hexagonal MoRu7 (P-6m2) by r2SCAN => entropy of lattice vibrations at 50 K 8.8 J/(mol K), entropy of lattice vibrations at 100 K 55.2 J/(mol K), entropy of lattice vibrations at 200 K 155.2 J/(mol K), entropy of lattice vibrations at 298 K 225.6 J/(mol K), entropy of lattice vibrations at 600 K 360.0 J/(mol K), entropy of lattice vibrations at 1000 K 460.8 J/(mol K)
monoclinic PdGeO4 (C2/m) by r2SCAN+rVV10 => entropy of lattice vibrations at 50 K 4.8 J/(mol K), entropy of lattice vibrations at 100 K 17.4 J/(mol K), entropy of lattice vibrations at 200 K 51.0 J/(mol K), entropy of lattice vibrations at 298 K 86.4 J/(mol K), entropy of lattice vibrations at 600 K 171.6 J/(mol K), entropy of lattice vibrations at 1000 K 243.6 J/(mol K)
Ni2PdTiO6 (R3) by r2SCAN+U => entropy of lattice vibrations at 50 K 5 J/(mol K), entropy of lattice vibrations at 100 K 29 J/(mol K), entropy of lattice vibrations at 200 K 101 J/(mol K), entropy of lattice vibrations at 298 K 169 J/(mol K), entropy of lattice vibrations at 600 K 318 J/(mol K), entropy of lattice vibrations at 1000 K 439 J/(mol K)
monoclinic Tm2CuB4O10 (P2_1/c) by r2SCAN => entropy of lattice vibrations at 50 K 10 J/(mol K), entropy of lattice vibrations at 100 K 46 J/(mol K), entropy of lattice vibrations at 200 K 133 J/(mol K), entropy of lattice vibrations at 298 K 216 J/(mol K), entropy of lattice vibrations at 600 K 432 J/(mol K), entropy of lattice vibrations at 1000 K 626 J/(mol K)